DFT results

tetragonal vanadium monotelluride (VTe) (space group P4/nmm) | r²SCAN+DMFT at 600 K with a fixed double counting | spectral weight on magnetic ions normalised to the total at the poorer edge of the DMFT energy gap, assigned 0 if there is no gap or a broad band sets it: 0.00 % | electronic heat capacity coefficient by DMFT: 10.4 mJ/(mol K²)
cubic Hg3(AsO4)Br (space group P213) | DFT (r2SCAN) | vib. entropy (50 K): 70.2 J/(mol K) | vib. entropy (100 K): 139.5 J/(mol K) | vib. entropy (200 K): 240.3 J/(mol K) | vib. entropy (298 K): 311.4 J/(mol K) | vib. entropy (600 K): 452.7 J/(mol K) | vib. entropy (1000 K): 563.4 J/(mol K)
monoclinic Fr2Cr3Se6 (space group C2/m) | r²SCAN+rVV10 | energy above the hull (EAH): 26 meV/atom | DOS at the Fermi level: 0.32 per eV per atom | unrenormalized Sommerfeld coefficient γ0: 8.4 mJ/(mol K²) | volumetric mass density: 5.90 g/cm3 | DFT+SOC formation energy: -0.980 eV atom⁻¹
monoclinic Nb3V2W2 (space group C2/m) | DFT (r2SCAN) | energy above the hull (EAH): 79 meV/atom | cohesive energy: 6.36 eV atom⁻¹ | DOS at the Fermi level: 1.10 per eV per atom | unrenormalized Sommerfeld coefficient γ0: 18.13 mJ/(mol K²) | volumetric mass density: 11.06 g/cm3 | DFT+SOC formation energy: 0.013 eV atom⁻¹
orthorhombic Ca2RhIrN2 (space group Pmmm) | DFT (r2SCAN) | energy above the hull (EAH): 0.0 meV/atom | cohesive energy: 5.12 eV atom⁻¹ | DOS at the Fermi level: 0.39 per eV per atom | unrenormalized Sommerfeld coefficient γ0: 5.52 mJ/(mol K²) | volumetric mass density: 6.85 g/cm3 | DFT+SOC formation energy: -0.735 eV atom⁻¹
tetragonal VMo2 (space group I4/mmm) | PBEsol+DMFT | linear specific heat coefficient γ: 4.254 mJ/(mol K²)
monoclinic PdCuTe2Se2 (space group P2/m), 1/1 superlattice | PBEsol+DMFT | linear specific heat coefficient γ: 7.578 mJ/(mol K²)
Rb6OBr4 (space group R-3c) | r²SCAN+rVV10 | molar heat capacity at constant volume at 50 K: 172 J/(mol K) | molar heat capacity at constant volume at 100 K: 233 J/(mol K) | molar heat capacity at constant volume at 200 K: 262 J/(mol K) | molar heat capacity at constant volume at 298 K: 268 J/(mol K) | molar heat capacity at constant volume at 600 K: 273 J/(mol K) | molar heat capacity at constant volume at 1000 K: 274 J/(mol K)
MAX-phase Ti2GaC, -1.2% [0001] uniaxial strain | PBEsol+DMFT | linear specific heat coefficient γ: 3.404 mJ/(mol K²)
tetragonal Be2PoTe (space group I-42d) | r²SCAN+rVV10, harmonic | r2SCAN ratio of the top to the bottom of the first phonon gap (1 if gapless): 2.69 | zero-point energy EZP from r2SCAN phonons: 49.7 meV/atom | vib. entropy (298 K, r2SCAN): 114.0 J/(mol K)
hexagonal Y6ZnIn2 (space group P-62m) | DFT (r2SCAN) | energy above the hull (EAH): 0.0 meV/atom | cohesive energy: 3.87 eV atom⁻¹ | DOS at the Fermi level: 0.58 per eV per atom | unrenormalized Sommerfeld coefficient γ0: 12.33 mJ/(mol K²) | volumetric mass density: 5.35 g/cm3
monoclinic Y4SnSb2Se (space group P2/m) | r²SCAN+rVV10 | energy above the hull (EAH): 21 meV/atom | cohesive energy: 5.08 eV atom⁻¹ | DOS at the Fermi level: 0.15 per eV per atom | unrenormalized Sommerfeld coefficient γ0: 2.72 mJ/(mol K²) | volumetric mass density: 5.85 g/cm3 | DFT+SOC formation energy: -1.440 eV atom⁻¹